{"compound": "Tl3Mg2CoF9", "space_group": "No. 164", "method": "r2SCAN+U shifted to the HSE06 gap", "direct-transition absorption onset at α = 1 × 10⁴ cm⁻¹ [eV]": 5.68, "theoretical blueshift of the absorption onset from the bandgap [eV]": 0.68, "direct-transition absorption onset at α = 10 × 10⁴ cm⁻¹ [eV]": 5.79, "direct contribution to the absorption coefficient at 589 nm [per μm]": 0.00, "ideal PCE at 0.5 μm absorber thickness (direct transitions only) [%]": 0.0}
{"compound": "LiGeF3", "space_group": "No. 148", "method": "r2SCAN+rVV10 shifted to the HSE06 gap", "direct-transition absorption onset at α = 1 × 10⁴ cm⁻¹ [eV]": 5.53, "theoretical blueshift of the absorption onset from the bandgap [eV]": 1.03, "direct-transition absorption onset at α = 10 × 10⁴ cm⁻¹ [eV]": 5.55, "direct contribution to the absorption coefficient at 589 nm [per μm]": 0.00, "ideal PCE at 0.5 μm absorber thickness (direct transitions only) [%]": 0.0}